Li3YU2Te6 (No. 12) was studied in r2SCAN+rVV10, where its shortest Li–Te distance equals 3.02 angstrom, its shortest Y–Te distance equals 3.08 angstrom and its shortest U–Te distance equals 3.15 angstrom.
Within r²SCAN, Ti4NbNi4P4 (No. 87) is found to have a shortest Ni–P distance of 2.20 angstrom, a shortest Ti–P distance of 2.55 angstrom and a shortest Nb–P distance of 2.57 angstrom.
Within r²SCAN, CeIrIn5 (No. 123) is found to have a shortest Ir–In distance of 2.77 angstrom, a distance between nearest indium atoms of 2.94 angstrom and a shortest Ce–In distance of 3.28 angstrom.
Within r2SCAN+rVV10, CoTa4Te4 (No. 55) is found to have a distance between nearest cobalt atoms of 2.38 angstrom, a shortest Co–Ta distance of 2.57 angstrom and a shortest Ta–Te distance of 2.84 angstrom.
Li3VSe2S2 (No. 35) was studied in r2SCAN+rVV10, where its shortest V–S distance equals 2.15 angstrom, its shortest V–Se distance equals 2.28 angstrom and its shortest Li–S distance equals 2.42 angstrom.
Within r²SCAN, ZnSn(SO4)3 (No. 161) is found to have a shortest S–O distance of 1.44 angstrom, a shortest Sn–O distance of 2.04 angstrom and a shortest Zn–O distance of 2.04 angstrom.
Lu(IO3)F2 (No. 5) was studied in r²SCAN, where its shortest I–O distance equals 1.81 angstrom and its shortest Lu–F distance equals 2.21 angstrom.
Fr2Pu3S6 (No. 12) was studied in r2SCAN+rVV10, where its shortest Pu–S distance equals 2.75 angstrom and its shortest Fr–S distance equals 3.58 angstrom.